Simulation summary

Q: What does a dielectric-dependent hybrid with spin–orbit coupling give for the interface of β-Al$_{0.25}$In$_{0.25}$Ga$_{1.5}$O$_{3}$ with β-Al$_{0.25}$Ga$_{1.75}$O$_{3}$ (substrate: β-Al$_{0.25}$In$_{0.25}$Ga$_{1.5}$O$_{3}$(001))?
A: The electron barrier from β-Al$_{0.25}$In$_{0.25}$Ga$_{1.5}$O$_{3}$ into β-Al$_{0.25}$Ga$_{1.75}$O$_{3}$ is 0.156 eV, the theoretical energy gap of β-Al$_{0.25}$In$_{0.25}$Ga$_{1.5}$O$_{3}$ is 4.929 eV and the theoretical energy gap of β-Al$_{0.25}$Ga$_{1.75}$O$_{3}$ is 5.055 eV.

Q: What does HSE06 with spin–orbit coupling give for Al0.0625Ga0.9375N/Al0.5625Ga0.4375N on GaN(0001)?
A: The electron barrier from Al$_{0.0625}$Ga$_{0.9375}$N into Al$_{0.5625}$Ga$_{0.4375}$N is 0.582 eV, the theoretical energy gap of Al$_{0.0625}$Ga$_{0.9375}$N is 3.346 eV and the theoretical energy gap of Al$_{0.5625}$Ga$_{0.4375}$N is 4.217 eV.

Task: estimate the HSE06 with spin–orbit coupling result for the interface of Si with Si$_{0.65625}$Ge$_{0.34375}$ (substrate: Si$_{0.65625}$Ge$_{0.34375}$(001)).
Answer: electron barrier from Si into Si$_{0.65625}$Ge$_{0.34375}$ 0.292 eV, hole barrier from Si into Si$_{0.65625}$Ge$_{0.34375}$ -0.186 eV, theoretical energy gap of Si 0.896 eV and theoretical energy gap of Si$_{0.65625}$Ge$_{0.34375}$ 1.002 eV